Compound, Symmetry, Theory, Effective hole mass parallel to the ab plane [m0], Hole effective mass along c [m0]
trigonal KLiCdSe2, "P3m1, No. 156", r2SCAN+rVV10, 0.97, 3.5